First-principles data

crystal, space group, method, result
BaSr3Co4O12, "P1, no. 1", r2SCAN+U, mean on site force constant (Ba) 112 N/m; mean on site force constant (Sr) 80 N/m; mean on site force constant (Co) 545 N/m; mean on site force constant (O) 193 N/m
KSr(BH4)3, "Pna21, no. 33", DFT-r2SCAN, mean on site force constant (K) 22 N/m; mean on site force constant (Sr) 82 N/m; mean on site force constant (B) 502 N/m; mean on site force constant (H) 141 N/m
ZnMoTeO6, P21212, r2SCAN+rVV10, mean on site force constant (Zn) 121 N/m; mean on site force constant (Mo) 895 N/m; mean on site force constant (Te) 400 N/m; mean on site force constant (O) 238 N/m
KZn2(BO3)Cl2, "R32, no. 155", DFT-r2SCAN, mean on site force constant (K) 25 N/m; mean on site force constant (Zn) 185 N/m; mean on site force constant (B) 638 N/m; mean on site force constant (O) 358 N/m; mean on site force constant (Cl) 59 N/m
MgSnAsP, "Cc, no. 9", r2SCAN+rVV10, mean on site force constant (Mg) 99 N/m; mean on site force constant (Sn) 178 N/m; mean on site force constant (As) 144 N/m; mean on site force constant (P) 153 N/m
orthorhombic manganese(II) orthovanadate, -, r2SCAN+U, mean on site force constant (Mn) 135 N/m; mean on site force constant (V) 725 N/m; mean on site force constant (O) 214 N/m
NbNi3, Pmmn, DFT-r2SCAN, mean on site force constant (Nb) 196 N/m; mean on site force constant (Ni) 144 N/m
gamma-MoC, P-6m2, DFT-r2SCAN, mean on site force constant (Mo) 473 N/m; mean on site force constant (C) 255 N/m
NdZnPO, "R-3m, no. 166", DFT-r2SCAN, mean on site force constant (Nd) 187 N/m; mean on site force constant (Zn) 90 N/m; mean on site force constant (P) 147 N/m; mean on site force constant (O) 142 N/m
calcium difluoride, "Pnma, no. 62", DFT-r2SCAN, mean on site force constant (Ca) 143 N/m; mean on site force constant (F) 92 N/m
SnTeSe4, "P2/m, no. 10", r2SCAN+rVV10, mean on site force constant (Sn) 133 N/m; mean on site force constant (Te) 118 N/m; mean on site force constant (Se) 84 N/m
LiNbO3-type FeScO3, -, r2SCAN+U, mean on site force constant (Fe) 241 N/m; mean on site force constant (Sc) 243 N/m; mean on site force constant (O) 191 N/m
La4RhO7, C2/m, DFT-r2SCAN, mean on site force constant (La) 187 N/m; mean on site force constant (Rh) 288 N/m; mean on site force constant (O) 130 N/m
HfSb, P213, DFT-r2SCAN, mean on site force constant (Hf) 150 N/m; mean on site force constant (Sb) 148 N/m
La2TeI2, "R-3m, no. 166", r2SCAN+rVV10, mean on site force constant (La) 91 N/m; mean on site force constant (Te) 130 N/m; mean on site force constant (I) 48 N/m
CrVO3, "R3c, no. 161", r2SCAN+U, mean on site force constant (Cr) 337 N/m; mean on site force constant (V) 293 N/m; mean on site force constant (O) 226 N/m
Mg4B6O12Se, "I-43m, no. 217", DFT-r2SCAN, mean on site force constant (Mg) 187 N/m; mean on site force constant (B) 487 N/m; mean on site force constant (O) 399 N/m; mean on site force constant (Se) 142 N/m
Tb3Au3Sb4, "I-43d, no. 220", DFT-r2SCAN, mean on site force constant (Tb) 84 N/m; mean on site force constant (Au) 111 N/m; mean on site force constant (Sb) 114 N/m
Mg4Sb2O9, P-3c1, DFT-r2SCAN, mean on site force constant (Mg) 170 N/m; mean on site force constant (Sb) 605 N/m; mean on site force constant (O) 234 N/m
Bi10Mo3O24, "C2, no. 5", DFT-r2SCAN, mean on site force constant (Bi) 199 N/m; mean on site force constant (Mo) 884 N/m; mean on site force constant (O) 185 N/m
Ba2SiSe2S2, "P21/m, no. 11", r2SCAN+rVV10, mean on site force constant (Ba) 61 N/m; mean on site force constant (Si) 284 N/m; mean on site force constant (Se) 119 N/m; mean on site force constant (S) 112 N/m